Computed values

- tin(IV) chloride (SnCl4) (P-43m): rev-vdW-DF2 unit cell volume (5 atoms) 152.7 Å³
- Sn4S5Se3 (Cm): PET-OMAD-S (machine-learned potential) cell volume 577.4 Å³, number of formula units Z 2
- Fr2LiMn3F12 (R-3): r2SCAN+U unit cell volume (hexagonal axes, 54 atoms) 846.2 Å³, volume per atom 15.67 Å³
- Cs2BeAs2 (C2/c): HSEsol unit cell volume 620.0 Å³, number of formula units Z 4, volume per atom 31.00 Å³
- HfNb2VO8 (Pmmm): PET-OMat-S (machine-learned potential) unit cell volume 145.6 Å³, number of atoms in the cell 12, volume per atom 12.13 Å³
- Fe2MnGa (Cmcm): r2SCAN cell volume V (Z = 4) 204.8 Å³, volume per atom 12.80 Å³
- MnPt6In (P4/mmm): PBEsol volume of the unit cell 121.6 Å³, number of formula units Z 1, volume per atom 15.20 Å³
- BaCaP6 (P1): r2SCAN volume of the unit cell 183.8 Å³, number of formula units Z 1